r2SCAN with HSE06 band edges gives tetragonal FSTb in P4/nmm a p-type pinning level above the valence band edge of -0.04 eV and an EC − EF at the n-type dopability limit of -1.37 eV.
BEEF-vdW gives monoclinic K2Pb2S3 in C2/m a formation energy of -0.84 eV/atom.
r2SCAN+rVV10 gives the cubic AlP(110)/tetragonal AlGaAs2(100) [zincblende (110)] heterojunction, lattice match 3 (remark: this method missed its lab check) an Ev(AlP) - Ev(AlGaAs2) of -0.83 eV and an Ec(AlP) - Ec(AlGaAs2) of -0.33 eV.
r2SCAN+U shifted to the HSE06 gap predicts that neltnerite (CaMn6O12Si) has a refractive index at 589 nm (E ⊥ c) of 2.40 and an index of refraction along c at a wavelength of 589 nm of 2.43.
vdW-DF2 predicts that tetragonal Ir3SnV2 in P4/mmm has a lowest q = 0 optical phonon frequency ν_opt (minus sign if imaginary) of -36.82 1/cm.
GGA-PBEsol predicts that orthorhombic AgAu4Sn3 in Pmm2 has a lowest q = 0 optical phonon frequency ν_opt (minus sign if imaginary) of 24.73 1/cm.
r2SCAN meta-GGA gives the dilute limit of Bi doping in tetragonal Mo3Si4 in I4/mmm a dilute heat of solution of Bi of 3.18 eV, a heat of solution of bismuth at its solubility limit of 3.18 eV and a Bi solute misfit volume ΔV of 12.9 Å^3.
r2SCAN+rVV10 predicts that PtSeS in P3m1 has a calculated electronic band gap of 0.24 eV.
r2SCAN meta-GGA gives hexagonal Sc5Zr in P-62m (remark: metallic, and in good metals electrons carry most of the heat) a bulk modulus divided by modulus of rigidity of 1.71, a speed of longitudinal sound waves of 5.54 km/s, a sound velocity vT (shear mode) of 3.17 km/s, a mean acoustic wave velocity of 3.53 km/s, a Debye temperature of 362 K and a lower limit of lattice thermal conductivity of 0.78 W/(m K).
HSE06 hybrid DFT predicts that trigonal ordered In0.25Ga0.75P0.25Sb0.75 in P3m1 (-3% [1-100] uniaxial strain) has a V/N of 27.7 Å³ per atom.
HSE06 hybrid DFT predicts that nitrogen replacing oxygen (N_{O}) in orthorhombic ordered Cd0.5Zn0.5O in Pna2_1 (Wyck. 4a, frac. coords. 0.1 0.14 0.41) has a (0/+1) charge transition level above the VBM of 0.27 eV, a (0/+1) charge transition level below the CBM of 1.33 eV, a (-1/0) charge transition level above the VBM of 1.32 eV and a (-1/0) charge transition level below the CBM of 0.28 eV.
GGA-PBEsol gives tetragonal ordered Sc0.5In0.5N in I4_1/amd an elastic stiffness constant C13 of 138.1 GPa, an elastic stiffness constant C33 of 326.2 GPa, an elastic stiffness constant C44 of 136.6 GPa, a ν_VRH of 0.254, an isotropic aggregate VP of 7.278 km/s and a vt (polycrystal) of 4.181 km/s.
r2SCAN+U+rVV10 gives rhombohedral CaCl6CoRb2 in R-3m a formation energy of -2.06 eV/atom.
r2SCAN shifted to the HSE06 gap predicts that LiAcNbN3 in C2/c has a refractive index n (λ → ∞) of 2.74, a high-frequency relative permittivity of 7.53, a refractive index at 589 nm of 3.06, an optical birefringence (λ → ∞) of 0.252, a birefringence at 589 nm of 0.420 and a direct optical absorption onset E_onset at 1 μm⁻¹ of 2.37 eV.
r2SCAN meta-GGA predicts that orthorhombic FeGe2Hf in Pbam has a DOS(EF) (with SOC) of 0.42 per eV per atom.
r2SCAN+rVV10 gives trigonal Pt2Se6SnV in P3m1 (remark: the magnetic order is undecided) a largest atomic magnetic moment of 1.57 μB, a saturation magnetisation μ_0M_s of 0.07 T, an abs((N_↑ − N_↓)/(N_↑ + N_↓)) at EF of 28 % and a magnetic energy difference ΔE = E_other − EFM (lowest-energy other order) of 3 meV per magnetic atom.
GGA-PBEsol gives ZrAu4 in I4/m an incompressibility of 171 GPa.
r2SCAN meta-GGA predicts that trigonal Ag2RbS4Sb in P3_221 has a binding energy per atom relative to free atoms of 3.11 eV/atom.
r2SCAN meta-GGA predicts that Ag3ZnF6 in P21/c has a mean on-site force constant Φii of Ag of 100 N/m, a mean on-site force constant Φii of Zn of 170 N/m and a mean on-site force constant Φii of F of 76 N/m.
r2SCAN meta-GGA predicts that rhombohedral AgBiBr6Na2 in R3 (fixed KNa2BiBr6 cell) has a lowest q = 0 optical phonon frequency ν_opt (minus sign if imaginary) of 29.60 1/cm, a mean electronic dielectric constant ε∞ of 3.897, a long-wavelength index of refraction (isotropic average) of 1.974 and a linear birefringence (e-ray index minus o-ray index) of 0.034.
r2SCAN meta-GGA predicts that triclinic VO2F (vanadium dioxyfluoride) in P1 has a C11 of 72.7 GPa, a C12 of -12.4 GPa, a C13 of 28.9 GPa, a C22 of 44.5 GPa, a C23 of 13.4 GPa and a C33 of 142 GPa.
HSE06+D3 predicts that orthorhombic ordered Hg0.5Cd0.5Te in Pbam has a calculated electronic band gap of 1.23 eV.
r2SCAN+D3(BJ) predicts that monoclinic HfS3 (hafnium trisulfide) in P2_1/m (-3% [100] uniaxial strain) has a me* of 0.66 mₑ.
r2SCAN meta-GGA gives tetragonal In2Zr in I4_1/amd a mean on-site force constant Φii of Zr of 124 N/m and a mean on-site force constant Φii of In of 98 N/m.